Simulation summary

HSE06 predicts that a native tungsten interstitial (W_i) in monoclinic tungsten trioxide [P2_1/c] has a transition level ε(3+/6+) measured from the VBM of 2.75 eV and a transition level ε(3+/6+) measured down from the CBM of 0.15 eV.
HSE06 predicts that a substitutional phosphorus impurity at the selenium site (P_Se) in monoclinic Sr2Si2Se5 [P2_1/c] (Wyckoff position 4e at (0.09, 0.08, 0.94)) has a transition level ε(−/+) measured from the VBM of 0.99 eV and a transition level ε(−/+) measured down from the CBM of 1.86 eV.
r²SCAN with HSE06 band edges gives a substitutional carbon impurity at the nitrogen site (C_N) in β-NaFeO2-type magnesium silicon nitride (on the 4a site, fractional coordinates 0.11, 0.16, 0.42) a transition level ε(0/+) measured from the VBM of 0.87 eV, a transition level ε(0/+) measured down from the CBM of 4.66 eV, a transition level ε(−/0) measured from the VBM of 2.09 eV and a transition level ε(−/0) measured down from the CBM of 3.44 eV.
HSE06 predicts that a selenium-site vacancy (V_Se) in tetragonal Ag2BeSiSe4 [I-4] has a transition level ε(0/2+) measured from the VBM of 0.69 eV, a transition level ε(0/2+) measured down from the CBM of 1.75 eV, a transition level ε(−/0) measured from the VBM of 2.17 eV, a transition level ε(−/0) measured down from the CBM of 0.27 eV, a transition level ε(2−/−) measured from the VBM of 2.33 eV and a transition level ε(2−/−) measured down from the CBM of 0.11 eV.
HSE06 gives F on O's site in Lu2WO6 [P2/c] (site 4g at 0.01 0.14 0.89) (remark: further charges may be stable) a transition level ε(0/+) measured from the VBM of 3.79 eV and a transition level ε(0/+) measured down from the CBM of 0.92 eV.
HSE06 gives interstitial Al in GaAl3P4 [P-43m] (remark: further charges may be stable) a transition level ε(0/+) measured from the VBM of 2.15 eV and a transition level ε(0/+) measured down from the CBM of 0.16 eV.
HSE06 gives Sb on Si's site in amorphous Na2Si2O5 (mean over sites) (remark: this method failed its lab check; a learned potential made the glass; HSE06 spreads holes too much in silica) a transition level ε(0/+) measured from the VBM of 2.54 eV, a transition level ε(0/+) measured down from the CBM of 2.68 eV, a transition level ε(−/0) measured from the VBM of 2.26 eV, a transition level ε(−/0) measured down from the CBM of 2.95 eV, a transition level ε(−/+) measured from the VBM of 2.40 eV and a transition level ε(−/+) measured down from the CBM of 2.81 eV.
HSE06 gives a substitutional lithium impurity at the calcium site (Li_Ca) in parawollastonite (calcium metasilicate) (Wyckoff position 4e at (0.03, 0.12, 0.25)) (remark: further charges may be stable) a transition level ε(−/0) measured from the VBM of 1.03 eV and a transition level ε(−/0) measured down from the CBM of 5.67 eV.
r²SCAN with HSE06 band edges gives a substitutional tin impurity at the antimony site (Sn_Sb) in tetragonal Zr2Pt2GaSb [I-42d] a transition level ε(−/0) measured from the VBM of 0.04 eV and a transition level ε(−/0) measured down from the CBM of 1.36 eV.
DD-RSH-CAM gives a copper-site vacancy (V_Cu) in triclinic CuZn3InS5 [P1] (on the 1a site, fractional coordinates 0, 0, 0) a transition level ε(−/0) measured from the VBM of 1.21 eV and a transition level ε(−/0) measured down from the CBM of 1.68 eV.
HSE06 predicts that N on S's site in MgZn3S4 [P-43m] has a transition level ε(−/0) measured from the VBM of 0.56 eV and a transition level ε(−/0) measured down from the CBM of 3.01 eV.
DD-RSH-CAM gives an interstitial hydrogen atom (H_i) in monoclinic Y4Ga2O9 [P2_1/c] a transition level ε(−/+) measured from the VBM of 4.77 eV and a transition level ε(−/+) measured down from the CBM of 2.12 eV.
HSE06 gives an oxygen-site vacancy (V_O) in triclinic Bi2S6O21 [P-1] (atomic position 2i: 0.27, 0.72, 0.44) a transition level ε(0/2+) measured from the VBM of 1.85 eV and a transition level ε(0/2+) measured down from the CBM of 4.17 eV.
r2SCAN predicts that a complex of an interstitial copper atom and a substitutional tin impurity (Cu_i–Sn_Si) in silicon-I has a transition level ε(0/+) measured from the VBM of 0.69 eV.
HSE06 gives a substitutional silicon impurity at the aluminum site (Si_Al) in chalcopyrite copper aluminum diselenide (remark: further charges may be stable) a transition level ε(−/+) measured from the VBM of 1.81 eV and a transition level ε(−/+) measured down from the CBM of 0.47 eV.
r²SCAN with HSE06 band edges predicts that an interstitial ruthenium atom (Ru_i) in tetragonal lead titanate (remark: further charges may be stable) has a transition level ε(3+/4+) measured from the VBM of 0.72 eV, a transition level ε(3+/4+) measured down from the CBM of 2.34 eV, a transition level ε(2+/3+) measured from the VBM of 0.92 eV, a transition level ε(2+/3+) measured down from the CBM of 2.15 eV, a transition level ε(+/2+) measured from the VBM of 1.28 eV and a transition level ε(+/2+) measured down from the CBM of 1.79 eV.